First-principles data

We ran r2SCAN+rVV10 on LaBaLiCl6 (space group #163) and found that its principal component of the electric field gradient at the lithium site is -0.021 ×10²¹ V/m², its EFG asymmetry (Li) is 0.00, its size of the Li NMR quadrupolar coupling CQ is 0.020 MHz, its highest ν_NQR(Li) is 0.010 MHz, its principal component of the electric field gradient at the barium site is -0.59 ×10²¹ V/m² and its EFG asymmetry (Ba) is 0.00.

When YVO3 (space group Imma) is calculated with r2SCAN+U (remark: has imaginary modes; without LO-TO splitting), the highest-frequency Γ mode without LO–TO splitting is 706 cm-1.

We ran r²SCAN on YOF (space group P21/c) (at 600 K) and found that its median mean free path (MFP) of heat-conducting phonons is 5.8 nm, its κ-weighted median phonon speed is 3.1 km s⁻¹ and its κ-weighted median phonon relaxation time is 1.9 ps.

When Pt6VTa (space group #65) is calculated with GGA-PBEsol, the ΔHf is -0.60 eV per atom.

When Sn3Mg6Ba2 (space group #189) is calculated with r²SCAN, the Ba 5d contribution to N(EF) in states per eV per Ba atom is 0.64, the Sn 5s contribution to N(EF) in states per eV per Sn atom is 0.011 and the Sn 5p contribution to N(EF) in states per eV per Sn atom is 0.33.

When HfNbCr4 (space group F-43m) is calculated with r²SCAN, the atomic volume is 14.2 Å^3/atom.

We ran r2SCAN+rVV10 on Zn2EuSb2 (space group #164) and found that its elastic constant C11 is 98.4 GPa, its elastic constant C12 is 34.0 GPa, its elastic constant C13 is 31.9 GPa, its elastic constant C33 is 76.7 GPa, its elastic constant C44 is 12.2 GPa and its elastic constant C14 is 5.8 GPa.

When ZrLaSb (space group #129) is calculated with r2SCAN+rVV10, the La 5d contribution to N(EF) in states per eV per La atom is 0.60, the La 4f contribution to N(EF) in states per eV per La atom is 0.054, the Zr 4d contribution to N(EF) in states per eV per Zr atom is 0.80, the Sb 5s contribution to N(EF) in states per eV per Sb atom is 0.006 and the Sb 5p contribution to N(EF) in states per eV per Sb atom is 0.043.

When Li4Fe2O5 (space group Cmmm) is calculated with r2SCAN+U shifted to the HSE06 gap, the direct absorption onset at α = 1 μm⁻¹ is 3.72 eV, the calculated absorption onset relative to the band gap is 0.28 eV, the direct absorption onset at α = 10 μm⁻¹ is 3.92 eV, the α at 589 nm (direct transitions only) is 0.00 per μm and the limiting efficiency of a 0.5-micrometre-thick solar cell based on the direct absorption spectrum is 0.6 %.

We ran r²SCAN on Zr2NiS4 (space group #8) and found that its hydrostatic pressure coefficient of the energy gap is -16.3 meV/GPa, its calculated bandgap volume deformation potential αV is 1.24 eV, its calculated slope of the minimum direct gap vs. ln(V/V0) is 1.24 eV and its inverse volume compressibility is 76.5 GPa.

We ran HSE on Pb3CdSSeTe2 (space group #8) and found that its calculated energy band gap is 1.32 eV.

We ran r²SCAN on Er2S3 (erbium(III) sulfide) (space group #62) and found that its Er a-axis RMS displacement at 298 K is 0.076 angstrom, its rms displacement of Er along the b axis at 298 K is 0.071 angstrom, its Er c-axis RMS displacement at 298 K is 0.086 angstrom, its S a-axis RMS displacement at 298 K is 0.078 angstrom, its rms displacement of S along the b axis at 298 K is 0.079 angstrom and its S c-axis RMS displacement at 298 K is 0.083 angstrom.

We ran r2SCAN + SOC on Ta2Cr2O11 (space group #166) and found that its valence-band spin-splitting energy is 0.00 meV, its spin-splitting parameter α of the valence band is 0.00 eV Å, its conduction-band spin splitting is 0.00 meV and its spin-splitting parameter α of the conduction band is 0.00 eV Å.

When Ti2PtBa4O10 (space group #64) is calculated with r²SCAN, the specific heat cv at 298 K is 0.344 kJ/(kg K).

When PaKO3 (space group #167) is calculated with r2SCANh, of the electrons alone, at long wavelengths, the optical birefringence is 0.001 and the refractive index (RI) is 1.972.

When AgTeO (space group #1) (under biaxial strain of -2% in the (001) plane) is calculated with r²SCAN, the lowest zone-center optical phonon frequency (negative if imaginary) is 28.43 cm-1, the orientationally averaged electronic relative permittivity εr,∞ is 8.524 and the direction-averaged n(0) is 2.920.

We ran r²SCAN on ordered Ba0.8Sr0.2F2 (space group #87) and found that its size of the Sr NMR quadrupolar coupling CQ is 0.552 MHz and its highest ν_NQR(Sr) is 0.092 MHz.

We ran r2SCAN+rVV10 on C2H12Cl2N8O10Sr (space group P-1) and found that its first-neighbor distance r(N–H) is 1.01 angstrom, its first-neighbor distance r(C–O) is 1.25 angstrom, its first-neighbor distance r(O–Cl) is 1.43 angstrom and its first-neighbor distance r(Sr–O) is 2.56 angstrom.

We ran r²SCAN on IrRhCa2Ge2 (space group #72) and found that its principal component of the electric field gradient at the calcium site is -1.02 ×10²¹ V/m², its EFG asymmetry (Ca) is 0.03, its size of the Ca NMR quadrupolar coupling CQ is 1.01 MHz and its highest ν_NQR(Ca) is 0.216 MHz.

We ran HISS on BiAgPb (space group #186) and found that its bulk elastic modulus is 47 GPa.

When Mg5CaSb4 (space group #164) is calculated with LDA, the atomic volume is 25.9 Å^3/atom.

We ran r2SCAN shifted to the HSE06 gap on Ba3CuNb2O9 (barium copper niobate) (space group #12) and found that its 589 nm refractive index for polarization 25° off the c-axis is 2.09, its refractive index along the b axis at 589 nm is 2.10 and its refractive index at 589 nm in a direction 28° from the a axis is 2.13.

We ran r²SCAN on RuNiFeV (space group #47) and found that its principal component of the electric field gradient at the nickel site is 2.38 ×10²¹ V/m², its EFG asymmetry (Ni) is 0.05, its size of the Ni NMR quadrupolar coupling CQ is 9.34 MHz, its highest ν_NQR(Ni) is 4.67 MHz, its principal component of the electric field gradient at the ruthenium site is -6.47 ×10²¹ V/m² and its EFG asymmetry (Ru) is 0.04.

We ran r²SCAN on Ni2Zr2Si3 (space group #63) and found that its elastic constant C11 is 277 GPa, its elastic constant C12 is 97.1 GPa, its elastic constant C13 is 129 GPa, its elastic constant C22 is 336 GPa, its elastic constant C23 is 100 GPa and its elastic constant C33 is 286 GPa.

We ran r²SCAN on Zr3BaO4F6 (space group #225) and found that its electron Fröhlich parameter αe is 7.65, its Fröhlich coupling constant α for holes is 18.1 and its average LO phonon energy is 65 meV.

We ran r2SCAN+rVV10 with HSE06 band edges on the molybdenum self-interstitial in hexagonal molybdenum ditelluride and found that its ε(2+/+) − Ev is 0.46 eV, its Ec − ε(2+/+) is 0.73 eV, its ε(+/0) − Ev is 0.85 eV, its Ec − ε(+/0) is 0.33 eV, its ε(0/−) − Ev is 0.99 eV and its Ec − ε(0/−) is 0.20 eV.

When Nb6Cr5Mn (space group Immm) is calculated with r²SCAN, the Nb 4d PDOS per atom integrated over occupied states is 4.2, the centroid of the occupied Nb 4d PDOS (EF = 0) is -2.22 eV, the Cr 3d PDOS per atom integrated over occupied states is 5.1, the centroid of the occupied Cr 3d PDOS (EF = 0) is -1.58 eV, the Mn 3d PDOS per atom integrated over occupied states is 5.9 and the centroid of the occupied Mn 3d PDOS (EF = 0) is -1.69 eV.

When Ga3SiCN3 (space group #156) is calculated with r²SCAN, the mass density is 5.45 g/cm^3, the energy relative to competing phases is 82 meV/atom and the cohesive energy (E_coh) is 4.94 eV per atom.

When Ce2Se3O9 (space group #62) is calculated with r2SCAN+U, the magnetic moment per atom is 0.14 μB per atom.

When Ca3TeS2 (space group #164) is calculated with r2SCAN+rVV10, the splitting of the top two valence bands is 0.00 eV.

We ran r²SCAN on Pd4Fe3 (space group #12) and found that its ħω_p is 5.13 eV, its root-mean-square Fermi velocity is 5.16 ×10⁵ m/s, its ρλ is 12.5 ×10⁻¹⁶ Ω m², its smallest principal plasma frequency is 4.88 eV, its largest principal plasma frequency is 5.58 eV and its product of resistivity and electron mean free path along the most favourable axis is 10.8 ×10⁻¹⁶ Ω m².

We ran r²SCAN on Au3NbTi4 (space group #123) and found that its slope of ln(magnetic moment) vs. ln(volume) is 0.95 and its inverse volume compressibility is 141 GPa.